DFT results

formula & space group & system & lab value & theory & remark & result \\
\hline
CdHgOSe & #29 & - & - & r²SCAN & - & Hg 5d projected DOS at the Fermi level (states/eV per Hg atom) 0.003; Cd 4d projected DOS at the Fermi level (states/eV per Cd atom) 0.00; O 2p projected DOS at the Fermi level (states/eV per O atom) 0.004; Se 4p projected DOS at the Fermi level (states/eV per Se atom) 0.026 \\
NpRhIr2B2 & Cmmm & - & - & r²SCAN & - & Np 6d PDOS per atom integrated over occupied states 2.4; centre of gravity of the occupied Np 6d states with respect to the Fermi energy -3.41 eV; Np 5f PDOS per atom integrated over occupied states 4.1; centre of gravity of the occupied Np 5f states with respect to the Fermi energy -1.01 eV; Rh 4d PDOS per atom integrated over occupied states 8.1; centre of gravity of the occupied Rh 4d states with respect to the Fermi energy -3.41 eV \\
As5Co5Ta4 & #82 & Si substitutional on As (Si_As), 8g site at (0.09, 0.21, 0.75), under growth conditions most favorable to the defect & - & r²SCAN with HSE06 band edges & further charges may be stable & midgap formation energy 0.87 eV \\
Y2RhP & Amm2 & - & - & r²SCAN & - & ε2 at 3 eV excluding the intraband (Drude) term 14; ε2 at 5 eV excluding the intraband (Drude) term 8.0 \\
C6H6N2OS2 & P21 & - & - & r²SCAN+rVV10 shifted to the HSE06 gap & - & calculated blueshift of the absorption onset from the bandgap 0.03 eV; direct absorption coefficient at 589 nm 0.00 per μm; maximum theoretical PV efficiency for a 0.5-micrometer-thick absorber (direct absorption only) 8.1 % \\
ZnNi2IrO6 & R3 & - & - & r²SCAN+U & - & mh (∥ ab) 3.2 m₀; hole effective mass along the c axis 1.5 m₀ \\
N6Re3Zn & #193 & - & - & r²SCAN & - & formation energy from the elements -0.03 eV/atom \\
Ir3La2RuSi4 & #115 & 99Ru Mössbauer effect & - & r²SCAN & - & ruthenium isomer shift referenced to metallic ruthenium -0.33 mm/s; quadrupole coupling eQV_zz at the Ru site 0.08 mm/s; Vzz(Ru) 1.10 ×10²¹ V/m²; quadrupole asymmetry parameter for ruthenium 0.00 \\
LiTaOsPb & F-43m & - & - & GGA-PBEsol & - & bulk modulus 176 GPa \\
Cl2CrHg & #12 & - & - & r²SCAN+U+rVV10 & - & energy above the convex hull 58 meV per atom; crystallographic density Dx 5.32 g/cm³; SOC-corrected formation energy -0.938 eV/atom \\
Cu3Sb & Fm-3m & - & - & r²SCAN & - & real part of the relative permittivity at 633 nm -1.6; dielectric loss factor ε″ at 633 nm wavelength 46 \\
Ag3Mg2Sn & #10 & - & - & r²SCAN & - & real part of the relative permittivity at 633 nm -18; dielectric loss factor ε″ at 633 nm wavelength 28 \\
GeTaW & #189 & - & - & r²SCAN & - & formation energy from the elements -0.16 eV/atom \\
Al2TaZn & #123 & - & - & WC & - & near-Fermi-level density of states (DOS, window half-width ≈ 0.2 eV) 0.446 states/eV per atom; average vF 5.982 10⁵ m/s \\
Cs2LiVO4 & Cmc21 & - & - & r²SCAN & - & a-axis hole effective mass 2.9 m₀; hole effective mass along the c axis 17 m₀ \\
Ba3AlHO4 & Pnma & (010) surface & - & r²SCAN+rVV10 & about 0.5 eV more on a face of like energy & surface semilocal IP 3.41 eV; depth of the conduction band minimum below the vacuum level in semilocal DFT -1.09 eV \\
MgGeP2 & I-42d & +0.8% uniaxial strain along [001] & unstrained MgGeP2 (sphalerite, F-43m): band gap 2.0 eV & r²SCAN+D3(BJ) & - & calculated band gap 1.75 eV \\
AsI6Li2Tl & #148 & - & - & MACE-MPA-0 (machine-learned potential) & - & minimum optical phonon frequency ω_min at the Γ point (imaginary modes negative) 24.62 cm-1 \\
Co4Al5Si3 & P-43m & - & - & PET-OMAD-S (machine-learned potential) & - & bulk modulus 141 GPa \\
TiMn2Se6 & P-3m1 & at 1 GPa & - & rMS-RPBEl & - & near-Fermi-level density of states (DOS, window half-width ≈ 0.2 eV) 0.287 states/eV per atom; spin polarization ratio near the Fermi energy 43.95 %; maximum spin magnetic moment on a single atom 3.208 Bohr magnetons \\
BiCaMg2P & #156 & (11-20)-oriented surface, film 4.5 angstroms in thickness & - & AM05 & - & valence band maximum below the vacuum level 4.13 eV \\
Ag3GaMg4 & #123 & - & - & r²SCAN & metallic, and in good metals electrons carry most of the heat & ratio of bulk to shear moduli (K/G) 2.49; vl 4.26 km/s; sound velocity vT (shear mode) 2.18 km/s; average sound velocity 2.44 km/s; TD 276 K; amorphous limit of the lattice thermal conductivity 0.69 W/m-K \\
LaMgPt2Si2 & #164 & - & - & r²SCAN & - & calculated band gap 0.00 eV \\
Y6C2O2N & C2/m & - & - & r²SCAN & - & Vzz(C) 0.53 ×10²¹ V/m²; quadrupole asymmetry parameter for carbon 0.26; Vzz(O) -0.91 ×10²¹ V/m²; quadrupole asymmetry parameter for oxygen 0.36; abs(CQ) for O 0.564 MHz; position of the highest-frequency peak in the oxygen NQR spectrum 0.165 MHz \\
Cu5AlP & P4/mmm & - & - & r²SCAN & - & reflectivity (450 nm) 49 %; reflectivity (550 nm) 54 %; reflectivity (633 nm) 57 %; reflectivity (650 nm) 57 % \\
K2MgPu2Se6 & #12 & - & - & r²SCAN+rVV10 & - & mean K Bader volume 22.2 Å3; mean Mg Bader volume 6.4 Å3; mean Pu Bader volume 19.9 Å3; mean Se Bader volume 38.9 Å3 \\
N5Ta4 & #87 & - & - & PBEsol+SOC & - & ρa(300 K) 70 micro-ohm cm; electrical resistivity along the c axis at 300 K 19 micro-ohm cm \\
Ag3Ti & #194 & +1% (0001) biaxial strain & - & HSE03 & - & net spin moment 0.51 μB per atom \\
CaSb10O10S6 & C2/c & Te on Sb's site, site 8f at 0.23 0.41 0.13 & - & r²SCAN with HSE06 band edges & The perfect crystal gains by a distortion that a defect or a carrier set off in another calculation, so it is probably unstable at 0 K, and these numbers are for the undistorted form & ZPL energy for hole capture by the 0 charge state 1.31 eV; relaxation energy for hole capture in charge state 0 0.97 eV; average vibrational quantum for hole capture by a center of charge 0 15 meV; lower limit on the Huang–Rhys factor for hole capture by a center of charge 0 66.7; classical activation energy for non-radiative capture of a hole by the defect with charge 0 0.03 eV \\
Be2CdS5Zn2 & #160 & +2% (11-20) biaxial strain & - & HSE & - & unit cell dimension c 47.43 Å; crystallographic density Dx 3.665 g/cm³; average nearest-neighbor distance 2.233 Å; d_min(Be–first shell) 2.096 Å; first-shell Be bond distance (max.) 2.308 Å; strain component in the direction normal to (11-20) -1.438 % \\
HfMn4Zn & F-43m & - & - & r²SCAN & - & calculated electronic band gap Eg with SOC included 0.00 eV \\
AgBiFr2I6 & #225 & - & - & r²SCAN+rVV10 & - & energy above the convex hull 11 meV per atom; crystallographic density Dx 5.80 g/cm³; SOC-corrected formation energy -0.948 eV/atom \\